Formula & Space group & Method & Result \\
\hline
ZnIn2Te4 & I-4 & DFT (LDA) & unit-cell volume 444.1 Å³; number of atoms in the cell 14; volume per atom 31.72 Å³ \\
TiO₂ (titania) & P3̄1m, no. 162 & DFT (r2SCAN) & unit-cell volume 370.4 Å³; number of atoms in the cell 36; volume per atom 10.29 Å³ \\
AgBi5S8 & C2/m & hybrid DFT (HSE06) & unit-cell volume 719.0 Å³; number of atoms in the cell 28 \\
RbCo₂Se₂ & I4/mmm, no. 139 & MACE-MPA-0 (machine-learned potential) & unit-cell volume 214.6 Å³; number of atoms in the cell 10; volume per atom 21.46 Å³ \\
Ca₆IrGa₂ & P6̄2m, no. 189 & DFT (r2SCAN) & unit-cell volume (9 atoms) 250.8 Å³ \\
MgZrO3 & R3c & DFT-PBEsol & unit-cell volume (hexagonal axes) 342.8 Å³; number of atoms in the cell 30 \\
Fr₂YAgF₆ & Fm3̄m, no. 225 & DFT (r2SCAN) & unit-cell volume (Z = 4) 802.8 Å³; volume per atom 20.07 Å³ \\
Tl₃VSe₃S & R3m, no. 160 & DFT (r2SCAN) & unit-cell volume (hexagonal axes) 703.6 Å³; number of formula units Z 3; volume per atom 29.32 Å³ \\
LaAuO & R-3m & optB86b-vdW & unit-cell volume (hexagonal axes) 377.5 Å³; number of atoms in the cell 18 \\
α-phosphorus(V) nitride & C2/c, no. 15 & vdW-DF2 & unit-cell volume 406.7 Å³; number of atoms in the cell 32 \\
Ge₂Si & C2/c, no. 15 & DFT (r2SCAN) & unit-cell volume 523.5 Å³; number of atoms in the cell 24 \\
Sr₂Ag₃ & Immm, no. 71 & DFT-PBEsol & unit-cell volume 262.4 Å³; number of formula units Z 2 \\
IrPdAl2 & P4/mmm & DFT (r2SCAN) & unit-cell volume (4 atoms) 55.24 Å³ \\
Zn2Sn2As3Sb & C2 & SG4 & unit-cell volume 421.5 Å³; number of formula units Z 2 \\
ScAg₂Zn & P4mm, no. 99 & PET-OMAD-S (machine-learned potential) & unit-cell volume 68.69 Å³; number of formula units Z 1 \\
MgCoPd2B & P4/mmm & BEEF-vdW & unit-cell volume 68.20 Å³; number of formula units Z 1 \\